First-principles data

Fe10 Y1 Zr1 in Pmmm by r²SCAN -> resistivity–mean free path product along the worst axis 19.2 ×10⁻¹⁶ Ω m², spin polarisation of the current 47 %
Al1 O6 Te1 Y1 in P-31c, F replacing O, defect formation energy minimized over growth conditions by r2SCAN with HSE06 band edges (remark: further charges may be stable) -> midgap formation energy 0.92 eV
Rh2O3 in R-3c by PBE0 -> magnetic moment per atom 0.00 μB/atom
B1 Ca1 Mg2 N3 in P6_3/mmc by SOGGA -> lowest q = 0 optical phonon frequency ν_opt (minus sign if imaginary) 44.06 cm^-1
As1 In4 N1 P1 Sb1 in Cm by MACE-MPA-0 (machine-learned potential) -> polycrystalline longitudinal sound velocity 4.048 km s⁻¹, shear sound speed (polycrystalline) 2.012 km s⁻¹, Θ_D (elastic) 227.1 K
Pr2 Zn17 in R-3m by r²SCAN -> imaginary dielectric function ε_2 (interband only) at 3 eV 22, imaginary dielectric function ε_2 (interband only) at 5 eV 5.5
Cd2 O1 S1 in Cm by r²SCAN -> Pugh's ductility index (B/G) 4.29, speed of sound (longitudinal) 3.97 km s⁻¹, transverse wave speed c_T 1.67 km s⁻¹, v_m 1.89 km s⁻¹, T_D 207 K, minimum lattice thermal conductivity 0.55 W m-1 K-1
Ca1 Co2 O3 in Cmmm by GGA-PBEsol (remark: doubtful) -> V/N 11.2 A^3/atom
Pnnm FeSe2 (101)/Fm-3m SrO (100) junction by r2SCAN+rVV10 -> work of separation W_sep 0.446 J m-2, minimum interfacial distance 3.33 angstrom, interface dipole potential 0.887 eV
Br6 Pd1 Rb2 Sn1 in Fm-3m by r2SCAN+rVV10 -> magnetic moment per atom 0.00 μB/atom
hexagonal La2O3 in P-3m1, Si on La's site next to a vacancy of O by r²SCAN -> metastable (+1/0) CTL above the VBM 3.90 eV, metastable (0/-1) CTL above the VBM 3.96 eV
Fe1 Ge1 Re1 in P6_3/mmc, lattice parameters set to MnFeGe values by GGA-PBEsol -> density of states within about 0.2 eV of the Fermi energy 1.158 states/eV per atom, maximum site-projected spin moment 0.000 μB